| compound | symmetry | case | method | DMFT refractive index n in the long-wavelength limit |
|---|---|---|---|---|
| Co2CaSb2O8 | Cmce, No. 64 | double counting: following, bands: pbesol, kelvin: 600, wavelength: 633 | PBEsol+DMFT at 600 K with no U on the anions, paramagnetic, at long wavelengths | 2.19 |